Calculated properties

crystal  space group  functional  remark  result
NbW2VC4  Cmm2  HSE06  -  unit cell volume (Z = 2) 164.4 Å³
CsScTe2  P6_3/mmc  r2SCAN+rVV10  -  cell volume (8 atoms) 283.8 Å³; volume per atom 35.48 Å³
Sr5Sn4  C2/m  r2SCAN  -  unit cell volume 647.6 Å³; number of atoms in the cell 18
K2NbO3(OH)  P1  r2SCAN  -  cell volume V 214.7 Å³; number of atoms in the cell 16
K2CdSi  Cmcm  PBEsol  -  volume of the conventional unit cell (Z = 4) 514.5 Å³
Hf2TiVO8  Imm2  PBEsol  -  cell volume V 268.4 Å³; number of atoms in the cell 24
wurtzite InAs  P6_3mc  SevenNet-0 (machine-learned potential)  -  unit cell volume (4 atoms) 118.5 Å³
SrRuFeB2  I-4m2  PBEsol  -  cell volume (10 atoms) 151.9 Å³
cubic perovskite CsHgF3  Pm-3m  PBE+D3(BJ)  -  unit cell volume (5 atoms) 96.58 Å³
Na2Cu2TiS4  P42/mcm  r2SCAN+rVV10  -  cell volume 352.1 Å³; number of formula units Z 2; volume per atom 19.56 Å³
Ag2GeSiS4  Pmn2_1  r2SCAN  -  conventional cell volume 348.3 Å³; number of formula units Z 2
Ni9CuZn2  P4/mmm  r2SCAN  -  cell volume (12 atoms) 130.8 Å³
LaFe2Si2  I4/mmm  TM  -  unit cell volume (Z = 2) 157.7 Å³
CsAlBiH  P3m1  HSE06  -  cell volume 121.7 Å³; number of atoms in the cell 4
Mg3Zr2TiN6  C2/m  r2SCAN+SOC  -  cell volume V (24 atoms) 262.1 Å³
Pb4SnTe5  Immm  HSE06  -  unit cell volume 682.3 Å³; number of atoms in the cell 20
LaPt4Pd  P6/mmm  PET-OMat-S (machine-learned potential)  -  unit cell volume (12 atoms) 226.8 Å³; volume per atom 18.90 Å³
MgZn6O7  Imm2  PBE+D3(BJ)  -  cell volume V (28 atoms) 339.8 Å³
Ba2FeBiO6  Fm-3m  PBEsol  not the ground state  volume of the unit cell (40 atoms) 559.9 Å³; volume per atom 14.00 Å³
GeTaO4  Cmcm  r2SCAN  -  cell volume V (24 atoms) 291.6 Å³; volume per atom 12.15 Å³
3R-CuRhO2  -  SevenNet-l3i5 (machine-learned potential)  -  unit cell volume (hexagonal axes) 145.9 Å³; number of atoms in the cell 12
ScGa4AlP6  P3m1  PET-OMAD-S (machine-learned potential)  -  unit cell volume 252.0 Å³; number of formula units Z 1
TiSiO4  Pmmm  rigid-ion Morse (force field)  -  volume of the conventional unit cell 112.7 Å³; number of atoms in the cell 12
CdZn4Se4Te  R3m  Stillinger-Weber (force field)  -  cell volume V (hexagonal axes) 743.0 Å³; number of atoms in the cell 30